First-principles data

Dy4Ni13C4 in Cmmm / r2SCAN / average Bader volume of Dy 15.1 Å^3 / average Bader volume of Ni 12.8 Å^3 / average Bader volume of C 9.3 Å^3
AgTeSe3 in C2/m / r²SCAN+rVV10 / average Bader volume of Ag 22.4 Å^3 / average Bader volume of Te 26.9 Å^3 / average Bader volume of Se 26.0 Å^3
Sc2Ni6Ga in C2/m / r2SCAN / average Bader volume of Sc 10.7 Å^3 / average Bader volume of Ni 13.9 Å^3 / average Bader volume of Ga 14.0 Å^3
Hf2InB in P63/mmc / r2SCAN / average Bader volume of Hf 15.0 Å^3 / average Bader volume of In 29.6 Å^3 / average Bader volume of B 16.3 Å^3
In3AsSe3 in Cm / r²SCAN+rVV10 / average Bader volume of In 21.7 Å^3 / average Bader volume of As 31.8 Å^3 / average Bader volume of Se 35.8 Å^3
SrGa4Sn4 in P42/nmc / r2SCAN / average Bader volume of Sr 21.3 Å^3 / average Bader volume of Ga 21.5 Å^3 / average Bader volume of Sn 29.1 Å^3
Cd3BeTe4 in I-42m / r²SCAN+rVV10 / average Bader volume of Cd 24.2 Å^3 / average Bader volume of Be 3.1 Å^3 / average Bader volume of Te 43.2 Å^3
HoCuSi in P63/mmc / r2SCAN / average Bader volume of Ho 15.9 Å^3 / average Bader volume of Cu 16.5 Å^3 / average Bader volume of Si 22.1 Å^3
HfNF in Pmmn / r²SCAN+rVV10 / average Bader volume of Hf 10.7 Å^3 / average Bader volume of N 14.0 Å^3 / average Bader volume of F 14.0 Å^3
TiNbCr in Imma / r2SCAN / average Bader volume of Ti 12.4 Å^3 / average Bader volume of Nb 20.1 Å^3 / average Bader volume of Cr 16.7 Å^3
Ba2PdCuZn6 in Fm-3m / r2SCAN / average Bader volume of Ba 28.1 Å^3 / average Bader volume of Pd 23.0 Å^3 / average Bader volume of Cu 16.8 Å^3 / average Bader volume of Zn 21.6 Å^3
Mo3P in I-42m / r2SCAN / average Bader volume of Mo 14.4 Å^3 / average Bader volume of P 14.6 Å^3
Cs2YbIBrCl2 in I4mm / r²SCAN+rVV10 / average Bader volume of Cs 39.1 Å^3 / average Bader volume of Yb 16.3 Å^3 / average Bader volume of I 56.3 Å^3 / average Bader volume of Br 46.7 Å^3 / average Bader volume of Cl 31.6 Å^3
Hf2TiAgC in P4/mmm / r2SCAN / average Bader volume of Hf 15.0 Å^3 / average Bader volume of Ti 11.6 Å^3 / average Bader volume of Ag 28.0 Å^3 / average Bader volume of C 14.2 Å^3
Y2Ni3PtGe4 in P-4m2 / r2SCAN / average Bader volume of Y 15.0 Å^3 / average Bader volume of Ni 14.3 Å^3 / average Bader volume of Pt 21.9 Å^3 / average Bader volume of Ge 17.0 Å^3
Cr2C in P-31m / r2SCAN / average Bader volume of Cr 10.4 Å^3 / average Bader volume of C 10.5 Å^3
V3TeCl7 in P3m1 / r²SCAN+U+rVV10 / average Bader volume of V 9.9 Å^3 / average Bader volume of Te 36.9 Å^3 / average Bader volume of Cl 28.5 Å^3
SrIn2Te2Se2 in Cccm / r²SCAN+rVV10 / average Bader volume of Sr 21.1 Å^3 / average Bader volume of In 20.6 Å^3 / average Bader volume of Te 43.1 Å^3 / average Bader volume of Se 37.8 Å^3
Ra2AmNbO6 in Fm-3m / r2SCAN / average Bader volume of Ra 26.2 Å^3 / average Bader volume of Am 16.8 Å^3 / average Bader volume of Nb 8.9 Å^3 / average Bader volume of O 14.0 Å^3
Ni2MnS4 in Imma / r2SCAN / average Bader volume of Ni 11.1 Å^3 / average Bader volume of Mn 9.2 Å^3 / average Bader volume of S 20.0 Å^3
Sr2CaSn9 in P4/mmm / r2SCAN / average Bader volume of Sr 18.8 Å^3 / average Bader volume of Ca 14.6 Å^3 / average Bader volume of Sn 31.3 Å^3
Mg2Ta2O7 in P-1 / r2SCAN / average Bader volume of Mg 5.2 Å^3 / average Bader volume of Ta 9.2 Å^3 / average Bader volume of O 15.6 Å^3
NiPt2Cu5 in Pbam / r2SCAN / average Bader volume of Ni 10.8 Å^3 / average Bader volume of Pt 17.5 Å^3 / average Bader volume of Cu 10.7 Å^3
KNaPdCl6 in P312 / r²SCAN+rVV10 / average Bader volume of K 21.7 Å^3 / average Bader volume of Na 8.9 Å^3 / average Bader volume of Pd 12.6 Å^3 / average Bader volume of Cl 32.7 Å^3